Computed values

We ran r2SCAN on Hg₃Se₄Te₂Zn₃ in Cm (pressure: 1 GPa) and found that its unit cell dimension a is 15.74 Å, its b is 4.262 Å, its c lattice constant is 10.20 Å, its density ρ is 6.902 g/cm^3, its mean nearest-neighbour (NN) spacing is 2.535 Å and its minimum first-shell coordination distance d_min of Zn is 2.436 Å.

When the neutral point defect V_{Cs} in CCsO₃ in R3̄c (periodic cell with 40 atoms) is calculated with LDA (remark: doubtful: the moment doesn't fit the electron count, so bands are partly filled on this k-mesh), the computed largest spacing between adjacent energy levels near the Fermi level is 0.706 eV and the computed E_LUMO − E_HOMO is 0.000 eV.

When alpha-NaFeO2-type CeKS₂ is calculated with r2SCAN, the G-modulus is 25 GPa and the modulus of elasticity in tension is 63 GPa.

When Ca vacancy in CaGe2O5 in Pbam (in the growth that favours it most) is calculated with r2SCAN with HSE06 band edges, the E_form at the VBM (q = +3) is 0.87 eV, the E_form at the VBM (q = +2) is 2.08 eV, the E_form at the VBM (q = +1) is 3.45 eV, the E_form at the VBM (q = 0) is 5.10 eV and the E_form at the VBM (q = -1) is 6.16 eV.